Computed values

Within r²SCAN+U, CuPtAsO6 (C2/c) is found to have a plasma frequency of 1.17 eV, a vF,rms of 1.39 ×10⁵ m/s, a product of electrical resistivity ρ and carrier mean free path λ of 53.9 ×10⁻¹⁶ Ω m², a lowest plasma frequency ωp of 1.01 eV, a max. plasma freq. of 1.36 eV and a ρ × λ (best axis) of 42.9 ×10⁻¹⁶ Ω m².